Formula  Space group  Functional  Result
NiS2  P21/c  r²SCAN+rVV10  mean net atomic charge of Ni from Bader analysis 0.58 e; mean net atomic charge of S from Bader analysis -0.29 e
Ca3NbO6  R-3  r2SCAN meta-GGA  mean net atomic charge of Ca from Bader analysis 1.59 e; mean net atomic charge of Nb from Bader analysis 2.87 e; mean net atomic charge of O from Bader analysis -1.27 e
TlPaBr6  C2/m  r²SCAN+rVV10  mean net atomic charge of Tl from Bader analysis 0.75 e; mean net atomic charge of Pa from Bader analysis 2.42 e; mean net atomic charge of Br from Bader analysis -0.53 e
MgNb2Ir2  P4/mbm  r2SCAN meta-GGA  mean net atomic charge of Nb from Bader analysis 1.19 e; mean net atomic charge of Ir from Bader analysis -1.87 e